α-chromium(III) oxide | DFT (PBEsol) | unit-cell volume (hexagonal axes) 279.3 Å³ | number of atoms in the cell 30
FeCoSn4 (space group No. 97) | hybrid DFT (HSE06) (remark: doubtful) | volume of the unit cell 238.7 Å³ | number of formula units Z 2